Calculated properties

scheelite-type lutetium arsenate
functional: PBE0
conventional cell volume: 270.0 Å³
number of atoms in the cell: 24
volume per atom: 11.25 Å³

Ca6SbO8 (space group Fm-3m)
functional: r2SCAN
conventional cell volume: 877.8 Å³
number of atoms in the cell: 60
volume per atom: 14.63 Å³

GeAsSe (space group R-3m)
functional: r2SCAN+rVV10
conventional cell volume (hexagonal axes, 18 atoms): 412.7 Å³

W5TaMo3 (space group Imm2)
functional: EAM (force field)
conventional cell volume (18 atoms): 288.5 Å³

ScGaAl3N5 (space group Imm2)
functional: PBEsol
conventional cell volume: 227.1 Å³
number of atoms in the cell: 20

SrCrHO2 (space group P4/mmm)
functional: PBE
conventional cell volume: 55.70 Å³
number of formula units Z: 1

PtSn3S2 (space group R32)
functional: r2SCAN
conventional cell volume (hexagonal axes, 18 atoms): 396.4 Å³

CaOsCdH6 (space group F-43m)
functional: r2SCAN+D3
conventional cell volume (36 atoms): 341.3 Å³

Pt3Zn5Sn2 (space group I-43m)
functional: r2SCAN
conventional cell volume (Z = 4): 724.0 Å³
volume per atom: 18.10 Å³

1T-platinum disulfide
functional: r2SCAN
conventional cell volume: 61.23 Å³
number of formula units Z: 1

full-Heusler Ni2MnSn
functional: PBEsol
conventional cell volume (Z = 4): 212.0 Å³

Ga4SbAsBi2 (space group I-4)
functional: PBEsol
conventional cell volume: 454.3 Å³
number of formula units Z: 2
volume per atom: 28.40 Å³